Computed values

In₂Na₄H (space group No. 59)
functional: r2SCAN+rVV10
magnetic moment: 0.00 μB/formula unit